Calculated properties

Task: estimate the r2SCAN+rVV10 result for the PbSe(110) [Fm3̄m]/GdAlO₃(001) [Pnma] interface.
Answer: work of separation (WoS) 0.627 J/m², shortest interfacial contact distance 2.53 Å and interfacial dipole -0.109 eV

Q: What does r2SCAN+rVV10 give for ZnCdTe₂ (R3m)?
A: The average on-site force constant of Cd is 88 N/m, the average on-site force constant of Zn is 75 N/m and the average on-site force constant of Te is 112 N/m.